According to HSE06, MnSr3As3 in Pnma, #62 has a calculated single-spin-channel band gap of 2.12 eV.
According to HSE06, BaSr4Fe5O15 in P4/mmm has a calculated single-spin-channel band gap of 1.79 eV.
At the HSE06 level, SnCr8Cu3S16 in R3m, #160 shows a calculated single-spin-channel band gap of 0.45 eV.
At the HSE06 level, TmCs2Te3O12 in R-3m, #166 (remark: 4f levels left out) shows a calculated single-spin-channel band gap of 3.69 eV.
According to HSE06, Ag4SrBr8 in R-3m, #166 has a calculated single-spin-channel band gap of 4.09 eV.
According to HSE06, KZr2F8 in C2/m has a calculated single-spin-channel band gap of 8.71 eV.
According to HSE06, CaRb3As2O6 in P-3m1, #164 has a calculated single-spin-channel band gap of 5.08 eV.
At the HSE06 level, Ru2MgTlO8 in C2/m, #12 shows a calculated single-spin-channel band gap of 2.83 eV.
At the HSE06 level, Np3PaK4S8 in R-3m, #166 shows a calculated single-spin-channel band gap of 3.80 eV.
According to HSE06, Np2O2Cl4F in Cmmm, #65 has a calculated single-spin-channel band gap of 3.98 eV.
At the HSE06 level, TaMn3Na3Se8 in R-3m, #166 shows a calculated single-spin-channel band gap of 1.70 eV.
According to HSE06, Cr2CoAg2S6 in C2/m, #12 has a calculated single-spin-channel band gap of 2.26 eV.
At the HSE06 level, PaAcK2Te4 in P2/m, #10 shows a calculated single-spin-channel band gap of 2.31 eV.
At the HSE06 level, MnV2Te4 in C2/m shows a calculated single-spin-channel band gap of 1.14 eV.
According to HSE06, Cu2CeK3Cl9 in C2/m, #12 has a calculated single-spin-channel band gap of 4.49 eV.
According to HSE06, Pu3Tl5O12 in P-62m, #189 has a calculated single-spin-channel band gap of 3.10 eV.